1. F-43m SiGe(110) on Pnma SnS(100): r2SCAN+rVV10 work of separation 0.799 J/m², shortest distance across 2.15 Å, interface dipole 0.589 eV
2. InCuSeS [No. 9]: HSE06 net magnetic moment 0.00 μB per atom
3. CaPd5P2 [Immm], (011) surface, ending in Ca over Pd: r2SCAN work function 2.98 eV
4. SrMg4Pt [Pmma]: r2SCAN states at Fermi level with spin-orbit coupling 0.52 per eV per atom
5. ferroelectric orthorhombic HfO2(210) deposited on ZnGeN2(010): r2SCAN+rVV10 with HSE06 band edges valence offset (film less substrate) -1.39 eV, conduction offset (film less substrate) 1.39 eV
6. Sr3Te2O9 [P63/mmc]: r2SCAN bulk modulus 81 GPa
7. Rh3GeBi2 [No. 36]: r2SCAN states at the Fermi level per eV per atom of its element (Rh 4d) 0.55, states at the Fermi level per eV per atom of its element (Ge 4s) 0.067, states at the Fermi level per eV per atom of its element (Ge 4p) 0.25, states at the Fermi level per eV per atom of its element (Bi 6s) 0.052, states at the Fermi level per eV per atom of its element (Bi 6p) 0.39
8. Nb2Ti3Ir [R-3m]: PBEsol lowest optical phonon at the zone centre (negative if imaginary) 85.19 cm⁻¹
9. C6H8Cl2N2O2Zn [No. 7]: r2SCAN+rVV10 distance to the next valence band 0.00 eV
10. CaCl2(010)/MgO(100) interface: r2SCAN+rVV10 work of separation 0.201 J/m², shortest distance across 2.88 Å, interface dipole 0.272 eV
11. Sr2RhIr3As4 [P-4m2]: r2SCAN states at the Fermi level 0.42 per eV per atom
12. Ga3Cu3Te4Se2 [No. 5], Co at the Cu position, 4c site (0.13, 0.51, 0.38): r2SCAN+rVV10 with HSE06 band edges (remark: further charges may be stable) transition level above valence band (+1/0) 0.44 eV, transition level below conduction band (+1/0) 0.87 eV